Simulation summary

* ZrSnS<sub>2</sub>TeSe (Pm), SL with (m, n) = (2, 2): rVV10 V/N 27 Å^3/atom